Computed values

At the GGA-PBEsol level, Ti$_3$Sc$_2$N$_4$ in P-3m1 shows a cell volume V of 99.08 Å³ and a number of atoms in the cell of 9.
At the B3LYP level, InGa2P2Sb in Imm2 shows a cell volume V (12 atoms) of 310.4 Å³.